Zn2SiF8 in C2/m
functional: DFT (r2SCAN)
electron effective mass m*: 0.53 mₑ

Ba<sub>2</sub>ScGaO<sub>5</sub> in Imma
functional: DFT (r2SCAN)
electron effective mass m*: 0.59 mₑ

4H-germanium in P6<sub>3</sub>/mmc
functional: DFT (r2SCAN)
electron effective mass m*: 0.12 mₑ
experimental value: Ge (Fd-3m): electron mass 1.64 m_e (heavy electrons (larger of two masses))

C<sub>7</sub>H<sub>3</sub>IN<sub>4</sub> in P2<sub>1</sub>
functional: DFT (LDA)
remark: doubtful
electron effective mass m*: 8.82 mₑ

Ba<sub>2</sub>GeTe<sub>4</sub> in Ama2
functional: r2SCAN+rVV10
electron effective mass m*: 0.35 mₑ

Sr<sub>2</sub>CuO<sub>2</sub>Br<sub>2</sub> in I4/mmm
functional: r2SCAN+rVV10
electron effective mass m*: 1.10 mₑ

KCuP<sub>2</sub>O<sub>6</sub> in C2/c
functional: DFT (r2SCAN)
electron effective mass m*: 0.67 mₑ

ilmenite-type LiNbO3 in R-3, +2.25% uniaxial strain along [1-100], other dimensions held
functional: vdW-DF-cx
remark: doubtful
electron effective mass m*: 2.24 mₑ

Cd<sub>4</sub>Mg<sub>3</sub>S<sub>2</sub>Se<sub>5</sub> in R3m
functional: DFT (r2SCAN)
electron effective mass m*: 0.26 mₑ

YAgSeS in R-3m
functional: DFT (r2SCAN)
electron effective mass m*: 0.40 mₑ

Rb3RuF6 in P-1
functional: DFT (r2SCAN)
electron effective mass m*: 23.00 mₑ

CuIn<sub>2</sub>S<sub>3</sub>Cl in R-3m
functional: DFT (r2SCAN)
electron effective mass m*: 0.24 mₑ

RbAg2AuSe2 in C2/m
functional: DFT-PBEsol
electron effective mass m*: 0.34 mₑ

ordered Cs<sub>2</sub>CuP<sub>0.5</sub>Sb<sub>0.5</sub> in Amm2
functional: DFT-PBEsol
electron effective mass m*: 0.45 mₑ

1T-platinum(IV) sulfide, +3% isotropic strain within the (10-10) plane
functional: HSE06+D3
electron effective mass m*: 0.33 mₑ

silver niobium oxide in Cmcm
functional: DFT (r2SCAN)
electron effective mass m*: 0.46 mₑ

Cs<sub>2</sub>MnGaS<sub>4</sub> in Fddd
functional: r2SCAN+rVV10
electron effective mass m*: 1.40 mₑ

LaAgCdF<sub>6</sub> in P4<sub>2</sub>nm
functional: DFT (r2SCAN)
electron effective mass m*: 0.58 mₑ

Ra2SrCl6 in Immm
functional: r2SCAN+rVV10
electron effective mass m*: 0.39 mₑ

C<sub>5</sub>FeO<sub>5</sub> in C2/c
functional: DFT (LDA)
electron effective mass m*: 5.04 mₑ

C22H8F14N2O4 in P-1
functional: r2SCAN+rVV10
electron effective mass m*: 3.70 mₑ

strontium magnesium tetrafluoride in Cmcm
functional: DFT (r2SCAN)
electron effective mass m*: 0.59 mₑ

Sr<sub>2</sub>UO<sub>4</sub> in Pbam
functional: r2SCAN+U
electron effective mass m*: 0.78 mₑ

Li<sub>2</sub>CrBr<sub>4</sub> in C2/m, +0.8% isotropic strain within the (010) plane
functional: DFT (r2SCAN)
electron effective mass m*: 1.67 mₑ